Calculated properties

crystal & space group & theory & states at the Fermi level per eV per atom of its element (Ca 3d) & states at the Fermi level per eV per atom of its element (Sc 3d) & states at the Fermi level per eV per atom of its element (Ni 3d) \\
\hline
CaScNi10 & Pmmm & DFT (r2SCAN) & 0.15 & 0.27 & 0.74 \\